First-principles data

Compound & Symmetry & Case & Theory & Result \\
\hline
CsBrCl2 & Pnma & - & r2SCAN+rVV10 & formation enthalpy -1.3 eV per atom \\
CuAu-ordered InGaP$_2$ & - & biaxial ε$_∥$ = +1.5%, (001) plane & GGA-PBEsol & elastic constant C$_{33}$ 102.5 GPa; elastic constant C$_{44}$ 52.26 GPa; strain energy E$_s$ 2.989 meV atom⁻¹; average in-plane stress (tensile positive) 1.493 GPa; polycrystalline Poisson's ratio ν (Hill average) 0.261; polycrystalline P-wave velocity 5.252 km s⁻¹ \\
SrRh2Zn2 & I4/mmm & - & r²SCAN & net magnetization 0.0 μB per atom \\
calcium magnesium antimonide (CaMg$_2$Sb$_2$) & P$\bar{3}$m1 & - & PET-OMAD & isochore slope dP/dT at 300 K computed with a machine-learned force field 1.97 MPa/K \\